Task: estimate the r²SCAN result for Na4AsH (space group I41/a).
Answer: unit cell volume 582.7 Å³ and number of atoms in the cell 24

Q: What does r²SCAN give for FeCo4Al (space group C2/m)?
A: The unit cell volume is 136.7 Å³ and the number of atoms in the cell is 12.